Calculated properties

When cubic tetranickel nitride (Ni4N) is calculated with PBEsol+DMFT, the Sommerfeld coefficient γ is 28.400 mJ/(mol K²).

We ran PBEsol+DMFT on V2Pd2AgAu (C2) and found that its Sommerfeld coefficient γ is 19.974 mJ/(mol K²).

We ran PBEsol+DMFT on TiPtAg (#107) and found that its Sommerfeld coefficient γ is 4.242 mJ/(mol K²).

When NbPt4S6Se4 (#156) (under uniaxial strain of +0.8% in the [11-20] direction) is calculated with PBEsol+DMFT, the Sommerfeld coefficient γ is 8.85 mJ/(mol K²).

When Ti4Ru2Fe4Ir2Zn3Ga (#42) is calculated with PBEsol+DMFT, the Sommerfeld coefficient γ is 116.48 mJ/(mol K²).

We ran PBEsol+DMFT on ordered TiI2.5Br0.5 (#38) (+3% biaxial (001) strain at constant perpendicular cell length) and found that its Sommerfeld coefficient γ is 28.868 mJ/(mol K²).

We ran PBEsol+DMFT on Co2PtCu2 (#166) and found that its Sommerfeld coefficient γ is 74.65 mJ/(mol K²).

We ran PBEsol+DMFT on HfCo7 (P-6m2) and found that its Sommerfeld coefficient γ is 61.992 mJ/(mol K²).